When the 121Sb Mössbauer spectrum of La2Ir4ZnSb3 (space group P-4m2) is calculated with r2SCAN, the mean isomer shift δ with respect to InSb is 2.64 mm/s.

When the 121Sb Mössbauer spectrum of Y2Pt2BiSb (space group Pm) is calculated with r2SCAN, the mean isomer shift δ with respect to InSb is 1.42 mm/s.

When the 121Sb Mössbauer spectrum of Ba2MgAu4Sb3 (space group P-4m2) is calculated with r²SCAN+rVV10, the mean isomer shift δ with respect to InSb is 0.41 mm/s.

We ran r²SCAN+rVV10 on the 121Sb Mössbauer spectrum of In7AlSb8 (space group F-43m) and found that its mean isomer shift δ with respect to InSb is 0.61 mm/s.